crystal & symmetry & method & remark & total spin moment per formula unit [μB] \\
\hline
Ag6Au2Te3S & R32 & r²SCAN+rVV10 & - & 0.00 \\
PbCd$_{3}$Rh$_{4}$ & Im-3m & DFT-PBEsol & - & 0.00 \\
NiFeBaP$_{2}$ & F222 & DFT-PBEsol & - & 0.00 \\
PdMn$_{7}$ & Im-3m & r²SCAN+SOC & another spin order may be lower & 28.12 \\
KAu & Cmcm & r²SCAN+rVV10 & - & 0.00 \\
NpAsTe & P4/nmm & DFT (LDA) & other calculations of this phase find no net moment & 3.54 \\
Hg$_{3}$Na & P6$_{3}$/mmc & DFT-r2SCAN & - & 0.00 \\
bismuth pyrotitanate & I-42d & DFT-r2SCAN & - & 0.00 \\
potassium hexafluoroiridate(V) & R-3m & r²SCAN+rVV10 & another spin order may be lower & 2.0 \\
BiTl$_{2}$F$_{5}$ & C2 & DFT-r2SCAN & - & 0.00 \\
AlGeTe & P-3m1 & vdW-DF3-opt2 & - & 0.00 \\
Al$_{2}$MgSiO$_{6}$ & R-3m & DFT-r2SCAN & - & 0.00 \\